Simulation summary

Ba2Bi2O2S3 [#12] was studied in r²SCAN, where its formation energy equals -1.7 eV per atom.